DFT results

At the GGA-PBE level, Nd2Hf2O7 [Fd-3m] shows a volume of the conventional unit cell (88 atoms) of 1225 Å³.
At the GGA-PBE level, rubidium lithium iodide (RbLi2I3) [Immm] shows a volume of the conventional unit cell (Z = 2) of 436.7 Å³ and a volume per atom of 36.39 Å³.